{"formula": "TaSi", "sg": "Immm, orthorhombic", "xc": "r2SCAN meta-GGA", "energy above the convex hull [meV atom⁻¹]": 91, "cohesion energy [eV atom⁻¹]": 6.80, "density of states at the Fermi energy [per eV per atom]": 0.14, "bare linear specific-heat coefficient γb [mJ/(mol K²)]": 0.66, "D_calc [g/cc]": 10.6, "heat of formation with spin-orbit effects included [eV atom⁻¹]": -0.496}
{"formula": "Hf2MoGa5", "sg": "I4/mmm, tetragonal", "xc": "r2SCAN meta-GGA", "energy above the convex hull [meV atom⁻¹]": 92, "cohesion energy [eV atom⁻¹]": 4.40, "density of states at the Fermi energy [per eV per atom]": 0.46, "bare linear specific-heat coefficient γb [mJ/(mol K²)]": 8.72, "D_calc [g/cc]": 10.04, "heat of formation with spin-orbit effects included [eV atom⁻¹]": -0.335}
{"formula": "HfNb2In", "sg": "P4/mmm, tetragonal", "xc": "r2SCAN meta-GGA", "energy above the convex hull [meV atom⁻¹]": 47, "cohesion energy [eV atom⁻¹]": 5.50, "density of states at the Fermi energy [per eV per atom]": 0.97, "bare linear specific-heat coefficient γb [mJ/(mol K²)]": 9.20, "D_calc [g/cc]": 10.16, "heat of formation with spin-orbit effects included [eV atom⁻¹]": -0.095}
{"formula": "CaY4Pt5", "sg": "P4/mmm", "xc": "r2SCAN meta-GGA", "energy above the convex hull [meV atom⁻¹]": 52, "cohesion energy [eV atom⁻¹]": 5.92, "density of states at the Fermi energy [per eV per atom]": 0.48, "bare linear specific-heat coefficient γb [mJ/(mol K²)]": 11.2, "D_calc [g/cc]": 10.76, "heat of formation with spin-orbit effects included [eV atom⁻¹]": -1.184}
{"formula": "BaMnAl4", "sg": "Pmma, orthorhombic", "xc": "r2SCAN meta-GGA", "energy above the convex hull [meV atom⁻¹]": 80, "cohesion energy [eV atom⁻¹]": 3.49, "density of states at the Fermi energy [per eV per atom]": 0.29, "bare linear specific-heat coefficient γb [mJ/(mol K²)]": 4.08, "D_calc [g/cc]": 3.82}
{"formula": "Sr19In8N7", "sg": "Fm-3m, cubic", "xc": "r²SCAN+rVV10", "energy above the convex hull [meV atom⁻¹]": 0.0, "cohesion energy [eV atom⁻¹]": 3.40, "density of states at the Fermi energy [per eV per atom]": 0.19, "bare linear specific-heat coefficient γb [mJ/(mol K²)]": 15.0, "D_calc [g/cc]": 4.73}
{"formula": "PdAuGa", "sg": "P-62m", "xc": "r2SCAN meta-GGA", "energy above the convex hull [meV atom⁻¹]": 0.0, "cohesion energy [eV atom⁻¹]": 3.90, "density of states at the Fermi energy [per eV per atom]": 0.18, "bare linear specific-heat coefficient γb [mJ/(mol K²)]": 1.29, "D_calc [g/cc]": 13.1, "heat of formation with spin-orbit effects included [eV atom⁻¹]": -0.444}
{"formula": "ErCdGa", "sg": "P-62m, hexagonal", "xc": "r2SCAN meta-GGA", "energy above the convex hull [meV atom⁻¹]": 0.0, "density of states at the Fermi energy [per eV per atom]": 0.12, "bare linear specific-heat coefficient γb [mJ/(mol K²)]": 0.84, "D_calc [g/cc]": 9.05}
{"formula": "Cr2MnRh6", "sg": "C2/m", "xc": "r2SCAN meta-GGA", "energy above the convex hull [meV atom⁻¹]": 31, "cohesion energy [eV atom⁻¹]": 4.94, "density of states at the Fermi energy [per eV per atom]": 0.83, "bare linear specific-heat coefficient γb [mJ/(mol K²)]": 17.64, "D_calc [g/cc]": 10.52}
{"formula": "Ca2Au2ZnIn3", "sg": "Cm", "xc": "r2SCAN meta-GGA", "energy above the convex hull [meV atom⁻¹]": 17, "cohesion energy [eV atom⁻¹]": 3.06, "density of states at the Fermi energy [per eV per atom]": 0.36, "bare linear specific-heat coefficient γb [mJ/(mol K²)]": 6.72, "D_calc [g/cc]": 8.13, "heat of formation with spin-orbit effects included [eV atom⁻¹]": -0.617}
{"formula": "HgSnBi2", "sg": "I-42d, tetragonal", "xc": "r²SCAN+rVV10", "energy above the convex hull [meV atom⁻¹]": 145, "cohesion energy [eV atom⁻¹]": 2.18, "density of states at the Fermi energy [per eV per atom]": 0.14, "bare linear specific-heat coefficient γb [mJ/(mol K²)]": 1.32, "D_calc [g/cc]": 8.11, "heat of formation with spin-orbit effects included [eV atom⁻¹]": 0.125}
{"formula": "Ti4PdBi2", "sg": "I4/mcm, tetragonal", "xc": "r2SCAN meta-GGA", "energy above the convex hull [meV atom⁻¹]": 21, "cohesion energy [eV atom⁻¹]": 4.24, "density of states at the Fermi energy [per eV per atom]": 0.65, "bare linear specific-heat coefficient γb [mJ/(mol K²)]": 10.71, "D_calc [g/cc]": 8.28, "heat of formation with spin-orbit effects included [eV atom⁻¹]": -0.297}
{"formula": "Y6SbP2Te3", "sg": "C2/m, monoclinic", "xc": "r²SCAN+rVV10", "energy above the convex hull [meV atom⁻¹]": 19, "cohesion energy [eV atom⁻¹]": 5.34, "density of states at the Fermi energy [per eV per atom]": 0.29, "bare linear specific-heat coefficient γb [mJ/(mol K²)]": 8.3, "D_calc [g/cc]": 5.65, "heat of formation with spin-orbit effects included [eV atom⁻¹]": -1.711}
{"formula": "Hf4PtCu", "sg": "Cmmm, orthorhombic", "xc": "r2SCAN meta-GGA", "energy above the convex hull [meV atom⁻¹]": 20, "cohesion energy [eV atom⁻¹]": 6.32, "density of states at the Fermi energy [per eV per atom]": 0.60, "bare linear specific-heat coefficient γb [mJ/(mol K²)]": 8.46, "D_calc [g/cc]": 14.17, "heat of formation with spin-orbit effects included [eV atom⁻¹]": -0.480}
{"formula": "Ti3PS3", "sg": "I4132, cubic", "xc": "r2SCAN meta-GGA", "energy above the convex hull [meV atom⁻¹]": 51, "cohesion energy [eV atom⁻¹]": 5.25, "density of states at the Fermi energy [per eV per atom]": 0.30, "bare linear specific-heat coefficient γb [mJ/(mol K²)]": 4.97, "D_calc [g/cc]": 3.76}
{"formula": "La3Fe2Si4", "sg": "C2/m, monoclinic", "xc": "r2SCAN meta-GGA", "energy above the convex hull [meV atom⁻¹]": 78, "cohesion energy [eV atom⁻¹]": 4.99, "density of states at the Fermi energy [per eV per atom]": 0.42, "bare linear specific-heat coefficient γb [mJ/(mol K²)]": 9.00, "D_calc [g/cc]": 5.59}
{"formula": "L12 TaRh3", "xc": "r2SCAN meta-GGA", "energy above the convex hull [meV atom⁻¹]": 0.0, "cohesion energy [eV atom⁻¹]": 6.72, "density of states at the Fermi energy [per eV per atom]": 0.47, "bare linear specific-heat coefficient γb [mJ/(mol K²)]": 4.40, "D_calc [g/cc]": 14.1, "heat of formation with spin-orbit effects included [eV atom⁻¹]": -0.649}
{"formula": "Ga8As7N", "sg": "F-43m, cubic", "xc": "r2SCAN meta-GGA", "energy above the convex hull [meV atom⁻¹]": 135, "cohesion energy [eV atom⁻¹]": 3.32, "density of states at the Fermi energy [per eV per atom]": 0.06, "bare linear specific-heat coefficient γb [mJ/(mol K²)]": 2.2, "D_calc [g/cc]": 5.39}
{"formula": "Cu5In", "sg": "P4/mmm, tetragonal", "xc": "r2SCAN meta-GGA", "energy above the convex hull [meV atom⁻¹]": 69, "cohesion energy [eV atom⁻¹]": 3.60, "density of states at the Fermi energy [per eV per atom]": 0.30, "bare linear specific-heat coefficient γb [mJ/(mol K²)]": 4.20, "D_calc [g/cc]": 9.12}
{"formula": "MgTi2W", "sg": "P4/mmm, tetragonal", "xc": "r2SCAN meta-GGA", "energy above the convex hull [meV atom⁻¹]": 84, "cohesion energy [eV atom⁻¹]": 4.70, "density of states at the Fermi energy [per eV per atom]": 0.88, "bare linear specific-heat coefficient γb [mJ/(mol K²)]": 8.28, "D_calc [g/cc]": 7.10, "heat of formation with spin-orbit effects included [eV atom⁻¹]": 0.068}
{"formula": "ThPu2I6", "sg": "R3m, rhombohedral", "xc": "r²SCAN+rVV10", "energy above the convex hull [meV atom⁻¹]": 41, "cohesion energy [eV atom⁻¹]": 3.80, "density of states at the Fermi energy [per eV per atom]": 0.27, "bare linear specific-heat coefficient γb [mJ/(mol K²)]": 5.76, "D_calc [g/cc]": 7.26, "heat of formation with spin-orbit effects included [eV atom⁻¹]": -1.259}
{"formula": "CeNi2B2C", "sg": "I4/mmm, tetragonal", "xc": "r2SCAN meta-GGA", "energy above the convex hull [meV atom⁻¹]": 0.0, "cohesion energy [eV atom⁻¹]": 6.06, "density of states at the Fermi energy [per eV per atom]": 0.68, "bare linear specific-heat coefficient γb [mJ/(mol K²)]": 9.60, "D_calc [g/cc]": 7.25, "measured": "Sommerfeld coefficient = 28.02 mJ/(mol K²) (fit from 0.2 to 1 K)"}
{"formula": "Y2Pt4AgAl3", "sg": "P-4m2", "xc": "r2SCAN meta-GGA", "energy above the convex hull [meV atom⁻¹]": 93, "cohesion energy [eV atom⁻¹]": 5.50, "density of states at the Fermi energy [per eV per atom]": 0.45, "bare linear specific-heat coefficient γb [mJ/(mol K²)]": 10.7, "D_calc [g/cc]": 10.27, "heat of formation with spin-orbit effects included [eV atom⁻¹]": -1.019}
{"formula": "SrPdSi", "sg": "P21/c, monoclinic", "xc": "r2SCAN meta-GGA", "energy above the convex hull [meV atom⁻¹]": 32, "cohesion energy [eV atom⁻¹]": 4.30, "density of states at the Fermi energy [per eV per atom]": 0.26, "bare linear specific-heat coefficient γb [mJ/(mol K²)]": 1.86, "D_calc [g/cc]": 5.34}